Calculated properties

magnesium selenide (P3m1) was studied in r2SCAN+D3(BJ)+SOC, where its cell volume (Z = 6) equals 310.3 Å³.
RhNiCuAl3 (Amm2) was studied in r²SCAN, where its cell volume equals 156.6 Å³ and its number of atoms in the cell equals 12.
MgSnBr₆ (R3̄) was studied in HISS+SOC, where its cell volume (hexagonal axes, 24 atoms) equals 684.4 Å³ and its volume per atom equals 28.52 Å³.
C₁₁H₁₀AgN₃O₃ (P2/c) was studied in r2SCAN+rVV10, where its cell volume equals 543.8 Å³ and its number of formula units Z equals 2.
Within SevenNet-l3i5 (machine-learned potential), SrHgO₂ (R3̄m) is found to have a cell volume (hexagonal axes) of 253.5 Å³, a number of formula units Z of 3 and a volume per atom of 21.13 Å³.
rutile tin dioxide was studied in MACE-MPA-0 (machine-learned potential), where its cell volume (6 atoms) equals 75.20 Å³.
Within LDA, In5PdSn2 (Pmm2) is found to have a cell volume (8 atoms) of 185.7 Å³.
Re₂CuGa (P4/mmm) was studied in PET-OMat-S (machine-learned potential), where its cell volume equals 55.54 Å³ and its number of atoms in the cell equals 4.
Within SOGGA, VRh₂Ga (P4/mmm) is found to have a cell volume (4 atoms) of 52.83 Å³.
RbHg₂GaTe₄ (I222) was studied in PBEsol, where its cell volume equals 568.4 Å³ and its number of formula units Z equals 2.
Sc₄Ag₂AuAl (R3̄m) was studied in r²SCAN, where its cell volume (hexagonal axes, 24 atoms) equals 472.9 Å³.
Within r2SCAN+rVV10, Cs₂TlBiSe₃ (P1̄) is found to have a cell volume (56 atoms) of 2167 Å³.
Cu4Zn4Al (I4/mmm) was studied in PBEsol, where its cell volume (18 atoms) equals 228.8 Å³.
CoScF₆ (P1̄) was studied in r2SCAN+U, where its cell volume (8 atoms) equals 106.8 Å³.
Within HSE06, RuSeS (P2₁3) is found to have a cell volume of 191.9 Å³, a number of atoms in the cell of 12 and a volume per atom of 15.99 Å³.
BaAgCuGeS₄ (C2) was studied in r²SCAN, where its cell volume (16 atoms) equals 369.8 Å³.
wurtzite aluminum nitride (P6₃mc) was studied in MEAM (force field), where its cell volume equals 41.76 Å³, its number of atoms in the cell equals 4 and its volume per atom equals 10.44 Å³.
Cu2MnSnTeSe3 (Cm) was studied in SevenNet-0 (machine-learned potential), where its cell volume equals 409.6 Å³, its number of formula units Z equals 2 and its volume per atom equals 25.60 Å³.
Ga₂AlBAs₄ (Pm) was studied in PBE, where its cell volume (Z = 1) equals 168.2 Å³ and its volume per atom equals 21.02 Å³.
CaInI3 (Cmcm) was studied in r2SCAN+rVV10, where its cell volume (Z = 4) equals 774.9 Å³.
Er₂Co₁₂P₇ (P6̄) was studied in PBE, where its cell volume equals 249.7 Å³ and its number of formula units Z equals 1.
Within r2SCAN+D4, K₂CdThTe₂S₂ (P2/m) is found to have a cell volume of 254.6 Å³ and a number of formula units Z of 1.
Within rigid-ion Morse (force field), ordered Sn₀.₅Si₀.₂₅Ge₀.₂₅O₂ (Cmmm) is found to have a cell volume (24 atoms) of 248.5 Å³.
stibiocolumbite (NbSbO₄) was studied in revPBE, where its cell volume (Z = 4) equals 354.0 Å³ and its volume per atom equals 14.75 Å³.
Within PET-MAD-S 1.6+D3(BJ) (machine-learned potential), Zn₄SSe₃ (P4̄3m) is found to have a cell volume of 172.4 Å³, a number of formula units Z of 1 and a volume per atom of 21.55 Å³.
NiHfCl₆ (R3̄) was studied in r2SCAN+U, where its cell volume (hexagonal axes, Z = 3) equals 550.8 Å³.
AgSbSe₃ (C2/m) was studied in PET-OMat-S (machine-learned potential), where its cell volume (Z = 4) equals 563.1 Å³ and its volume per atom equals 28.16 Å³.
NaAu₃Co₄O₈ (Imm2) was studied in PBEsol, where its cell volume equals 345.8 Å³ and its number of formula units Z equals 2.
Cd₄SnSb (P4/mmm) was studied in MACE-MPA-0 (machine-learned potential), where its cell volume (6 atoms) equals 171.8 Å³ and its volume per atom equals 28.64 Å³.
Within r2SCAN+U, Rb3NiO2(O2)2 (P-1) is found to have a cell volume (Z = 2) of 395.6 Å³.
Within PBEsol, TaAs2 (I4/mmm) is found to have a cell volume (Z = 2) of 98.16 Å³.
Within PBE, CaZn₅ (P6/mmm) is found to have a cell volume (6 atoms) of 107.2 Å³ and a volume per atom of 17.86 Å³.